DFT results

Within r²SCAN+rVV10, cubic silver(110)/cubic cobalt aluminide (110), lattice match 2 is found to have a work of separation of 2.48 J/m², a shortest distance across of 2.57 Å and a contact potential of -0.713 eV.

Within r²SCAN+rVV10, cubic lithium fluoride (100)/trigonal MgBe2N2(10-11) is found to have a work of separation of 0.995 J/m², a shortest distance across of 1.76 Å and an interface dipole of -1.22 eV.

I41/amd YPO4(100) on P-3m1 Ge2As2Te5(0001) was studied in r²SCAN+rVV10, where its work of separation equals 0.34 J/m², its shortest distance across equals 3.06 Å and its interface dipole equals 0.08 eV.

Within r²SCAN+rVV10, orthorhombic hafnium digermanide (010)/orthorhombic cobalt sulfarsenide (010) (remark: this method failed a lab check: work of separation) is found to have a work of separation of 2.31 J/m².